First-principles data

[DFT (LDA)] ReMo2NbS8 [P-6m2]: volume of the unit cell (Z = 1) = 204.1 Å³
[r²SCAN+U] TlFeB2O6 [R-3]: unit cell volume (hexagonal axes) = 306.3 Å³, number of formula units Z = 3